Calculated properties

Within DFT (r2SCAN), an excess electron self-trapped as a small polaron in spurrite (Ca5Si2O8(CO3)) is found to have an energy gain of the trapped state over the delocalized state of 1.96 eV, a level position below the CBM of 4.59 eV, a structural distortion energy ΔE_dist of 2.63 eV and a hopping barrier of 1.13 eV. An excess electron self-trapped as a small polaron in 1T-zirconium disulphide (P-3m1, no. 164) was studied in r2SCAN+rVV10 (remark: no self-trapped carrier was found), where its energy gain of the trapped state over the delocalized state equals 0.00 eV. A self-trapped hole in Mg2SeS (P3m1) was studied in DFT (r2SCAN), where its energy gain of the trapped state over the delocalized state equals 0.12 eV, its trap level above the valence band edge equals 0.67 eV and its structural distortion energy ΔE_dist equals 0.55 eV. A self-trapped hole polaron in C10H8Dy2N4O14S (C2/c, no. 15) was studied in r2SCAN+rVV10, where its energy gain of the trapped state over the delocalized state equals 0.93 eV, its trap level above the valence band edge equals 2.58 eV and its structural distortion energy ΔE_dist equals 1.65 eV. A self-trapped hole polaron in Zn3BeO4 (Pmn2_1, no. 31) was studied in DFT (r2SCAN) (remark: no self-trapped carrier was found), where its energy gain of the trapped state over the delocalized state equals 0.00 eV. Within DFT (r2SCAN), a self-trapped hole polaron in LaSb5O12 (R-3m, no. 166) is found to have an energy gain of the trapped state over the delocalized state of 0.42 eV, a trap level above the valence band edge of 1.52 eV, a structural distortion energy ΔE_dist of 1.10 eV and a hopping barrier of 0.22 eV. Within r2SCAN+rVV10, a self-trapped hole polaron in NaP15 (P-1, no. 2) is found to have an energy gain of the trapped state over the delocalized state of 0.07 eV, a trap level above the valence band edge of 0.21 eV and a structural distortion energy ΔE_dist of 0.14 eV. A self-trapped hole in KCaF3 (Pnma) was studied in DFT (r2SCAN), where its energy gain of the trapped state over the delocalized state equals 1.85 eV, its trap level above the valence band edge equals 4.84 eV and its structural distortion energy ΔE_dist equals 2.99 eV. A self-trapped electron in Ag8GeS6 (Pna21) was studied in DFT (r2SCAN) (remark: no self-trapped carrier was found), where its energy gain of the trapped state over the delocalized state equals 0.00 eV. Within DFT (r2SCAN), an excess electron self-trapped as a small polaron in ordered In0.5Al0.5P (I-42d, no. 122) (remark: no self-trapped carrier was found) is found to have an energy gain of the trapped state over the delocalized state of 0.00 eV. Within DFT (r2SCAN), a self-trapped hole polaron in Zr3SiO8 (I-42m, no. 121) is found to have an energy gain of the trapped state over the delocalized state of 0.48 eV, a trap level above the valence band edge of 1.40 eV, a structural distortion energy ΔE_dist of 0.92 eV and a hopping barrier of 0.19 eV. Within DFT (r2SCAN), an excess electron self-trapped as a small polaron in Mg2HgS3 (Fdd2, no. 43) (remark: no self-trapped carrier was found) is found to have an energy gain of the trapped state over the delocalized state of 0.00 eV.